TaAl3 in Pm-3m by GGA-PBEsol → lowest optical phonon at the zone centre (negative if imaginary) 198.3 cm⁻¹, mean linear thermal expansion coefficient at 300 K 11.56 10⁻⁶/K, mean Grüneisen parameter at 300 K 1.898, heat capacity at constant pressure at 300 K 92.80 J/(mol K), entropy at 298.15 K 110.32 J/(mol K); vs measured: TaAl3 (I4/mmm): linear thermal expansion coefficient 11.7 10⁻⁶/K